r2SCAN+rVV10 predicts that H2ICl2 (C2/c) has a cell volume of 520.8 Å³ and a number of formula units Z of 4.

DFT-LDA predicts that the Ag-Sn compound AgSn5 (Cmmm) has a cell volume (12 atoms) of 290.8 Å³.

DFT (PBEsol) gives K4Li4TeS3 (I4mm) a cell volume of 556.3 Å³ and a number of formula units Z of 2.

MACE-MPA-0+D3(BJ) (machine-learned potential) predicts that MgZn2O3 (P3m1) has a cell volume of 144.6 Å³ and a number of formula units Z of 2.

revPBE gives PbCl2-type ThS2 (Pnma) a cell volume (Z = 4) of 275.5 Å³.

DFT (r2SCAN) predicts that PbSnSeS (Pmm2) has a cell volume (Z = 2) of 219.3 Å³.

HSE06+D3 gives C18H4Cl4N4S4 (P-1) a cell volume of 483.4 Å³ and a number of formula units Z of 1.

DFT (r2SCAN) predicts that CuGaO2 (copper gallium oxide) (Pna21) has a cell volume (Z = 4) of 190.7 Å³ and a volume per atom of 11.92 Å³.